{"formula": "Ag2Mo2O7", "sg": "P-1", "case": "neutral O vacancy, O-rich", "xc": "r2SCAN", "E_form [eV]": 3.3}
{"formula": "CdAt₃", "sg": "C2", "case": "neutral Vac_At (site 1 of 4), 32-atom simulation cell, Cd-rich chemical potentials", "xc": "PBEsol", "E_form [eV]": 1.4}
{"formula": "Mo₃ReS₆Te₂", "sg": "Pmm2", "case": "neutral Vac_S (site 3 of 3), 24-atom supercell, referenced to the pure elements", "xc": "GAM", "remark": "doubtful: it includes the strain energy of another functional's geometry", "E_form [eV]": 2.2}
{"formula": "RbZn₄As₃", "sg": "P4/mmm", "case": "neutral Fᵢ, 32-atom supercell, referenced to the pure elements", "xc": "LDA", "remark": "doubtful: it includes the strain energy of another functional's geometry", "E_form [eV]": -3.0}
{"formula": "Ho5S7", "sg": "C2/m", "case": "neutral S vacancy, site 4i at 0.04 0 0.79, S-rich", "xc": "r2SCAN", "E_form [eV]": 4.9}
{"formula": "ScCuSi", "sg": "P-62m", "case": "neutral Si vacancy, site 1a at 0 0 0, Si-rich", "xc": "r2SCAN", "E_form [eV]": 2.5}
{"formula": "HfZnGa₆", "sg": "P4/mmm", "case": "neutral Vac_Hf, 32-atom supercell, referenced to the pure elements", "xc": "HSE06", "remark": "doubtful: it includes the strain energy of another functional's geometry", "E_form [eV]": 1.8}
{"formula": "Ta₅Ru₆Ni", "sg": "Immm", "case": "neutral Vac_Ru (next to 1 Ni, 5 Ru and 7 Ta), 24-atom supercell, referenced to the pure elements", "xc": "PBEsol", "E_form [eV]": 2.0}
{"formula": "LiNbTe₂", "sg": "P6₃/mmc", "case": "neutral Te_Li, 32-atom supercell, referenced to the pure elements", "xc": "MS0", "remark": "doubtful: it includes the strain energy of another functional's geometry", "E_form [eV]": 4.6}
{"formula": "In4Ga2AlP7", "sg": "Cm", "case": "neutral In interstitial, 42-atom cell, from the pure elements", "xc": "LDA", "remark": "doubtful: it includes the strain energy of another functional's geometry", "E_form [eV]": 3.3}
{"formula": "C₂₀H₂₀F₆O₄PS₁₂", "sg": "P1̄", "case": "neutral Vac_O, 2i site at (0.24, 0.56, 0.17), O-rich conditions", "xc": "r2SCAN+rVV10", "E_form [eV]": 1.4}
{"formula": "Fe₆AlGe", "sg": "P6̄m2", "case": "neutral Ge_Fe (site 2 of 2), 24-atom supercell, referenced to the pure elements", "xc": "PET-OMat-S (machine-learned potential)", "E_form [eV]": 0.7}
{"formula": "ordered In₀.₅Ga₀.₅P₀.₅As₀.₅", "sg": "R3m", "case": "neutral Vac_Ga (site 4 of 4), 48-atom supercell, referenced to the pure elements", "xc": "r2SCAN+D3(BJ)", "remark": "doubtful: it includes the strain energy of another functional's geometry", "E_form [eV]": 4.0}
{"formula": "Sn12GeSiO16", "sg": "P3m1", "case": "neutral Sn interstitial, 30-atom cell, from the pure elements", "xc": "r2SCAN", "E_form [eV]": 2.5}
{"formula": "RhPdCu6", "sg": "P4/mmm", "case": "neutral Cu vacancy (next to 8 Cu and 4 Pd), 32-atom cell, from the pure elements", "xc": "r2SCAN", "E_form [eV]": 1.2}
{"formula": "Gd₂RuO₆", "sg": "C2/c", "case": "neutral Vac_Ru, under ruthenium-rich conditions", "xc": "r2SCAN", "E_form [eV]": 7.2}